Calculated properties

CaLa2S4 [No. 62] by r2SCAN+rVV10 => unit cell volume (Z = 4) 747.9 Å³
ScV2 [I4/mmm] by SevenNet-l3i5 (machine-learned potential) => volume of the unit cell 98.97 Å³, number of formula units Z 2
Ba6Zn6Ge3SnSi2 [No. 189] by PET-MAD-S 1.6 (machine-learned potential) => unit cell volume 501.3 Å³, number of formula units Z 1
IrNiCuAl3 [P4mm] by PBEsol => volume of the conventional unit cell (Z = 1) 75.90 Å³
LiSrP [P63/mmc] by r²SCAN => conventional cell volume 133.3 Å³, number of atoms in the cell 6
BeCd4S2Se3 [No. 160] by PBEsol => volume of the conventional unit cell (hexagonal axes, Z = 3) 735.9 Å³, volume per atom 24.53 Å³
La5Fe2Ag [No. 140] by r²SCAN => volume of the unit cell (32 atoms) 920.3 Å³, volume per atom 28.76 Å³
In4As3Bi [No. 215] by GFN1-xTB (tight binding) => volume of the conventional unit cell 250.9 Å³, number of atoms in the cell 8